Calculated properties

With r2SCAN+rVV10, we obtain for In3TeI7 (space group P3m1, #156) a minimum indium–tellurium bond distance d_min of 2.85 angstrom and a minimum indium–iodine bond distance d_min of 2.94 angstrom.
With r²SCAN, we obtain for PdAg4Zn5 (space group P4/mmm, #123) a minimum palladium–zinc bond distance d_min of 2.63 angstrom and a minimum silver–zinc bond distance d_min of 2.72 angstrom.
Calculations on Ag3TaTe4 (space group P-43m, #215) with r2SCAN+rVV10 yield a minimum tantalum–tellurium bond distance d_min of 2.70 angstrom and a minimum silver–tellurium bond distance d_min of 2.73 angstrom.
Calculations on Y3MgCu8 (space group R3m, #160) with r²SCAN yield a d_NN(Cu–Cu) of 2.52 angstrom, a minimum yttrium–copper bond distance d_min of 2.91 angstrom and a minimum magnesium–copper bond distance d_min of 2.92 angstrom.